Simulation summary

| Crystal | Symmetry | Theory | Remark | Result |
|---|---|---|---|---|
| La2MgPd4Ga3 | P-4m2, #115 | r²SCAN | - | L* 78; CIELAB a* 0.00; b* (CIELAB color) 9; C* value in CIELAB color space 9 |
| La3YbCu2O8 | P4mm | r²SCAN | - | conduction-band effective mass 0.78 m_e |
| rhombohedral ZnPdF6(01-12) on a zinc-blende BN(110) substrate | - | r2SCAN+rVV10 with HSE06 band edges | - | valence band lineup (ZnPdF6 measured from BN) -2.01 eV; conduction band lineup (ZnPdF6 measured from BN) -3.90 eV |
| CrHfNSe2 | P21/m | r2SCAN+rVV10 | the magnetic order is undecided | largest atom-resolved magnetic moment 2.95 μB; μ_0M_s 0.40 T; energy by which FM order is favored over the best competing order 0.0 meV per magnetic atom |
| Ca2PtBi | P4/mmm | r2SCAN+rVV10 | - | D(E_F) with spin-orbit interaction 0.28 per eV per atom |
| NaNbO3 | P4mm | PBEsol | - | median of the optical transition energies 5.401 eV |
| Cs2AgICl6 | I4/mmm, #139 | r2SCAN + SOC | - | valence-band spin splitting 0.00 meV; α (VB spin splitting) 0.00 eV Å; spin-splitting energy ΔE (CB) 0.00 meV; CB spin-splitting coefficient α 0.00 eV Å |
| YSc2ZrSb2 | I4mm, #107 | r²SCAN | - | Y 4d orbital occupancy per atom 2.3; mean energy of the filled yttrium 4d states measured from the Fermi level -2.07 eV; Sc 3d orbital occupancy per atom 2.0; mean energy of the filled scandium 3d states measured from the Fermi level -1.35 eV; Zr 4d orbital occupancy per atom 3.1; mean energy of the filled zirconium 4d states measured from the Fermi level -1.61 eV |